Simulation summary

At the RPBE level, scacchite (MnCl2) in R-3m shows a spin magnetic moment of Mn of 4.42 μB. According to r²SCAN+rVV10, face-centered cubic Al(110)/cubic SiGe(110) has a minimum interfacial distance of 2.50 Å and an interface dipole of -0.957 eV.